Computed values

When Ni2AlSi [P63/mmc] is calculated with DFT-r2SCAN, the shear modulus G is 96.9 GPa, the Young's modulus is 247 GPa, the lateral contraction ratio ν is 0.27, the density ρ is 5.97 g/cm3, the bulk modulus is 181 GPa and the universal elastic anisotropy index is 0.12.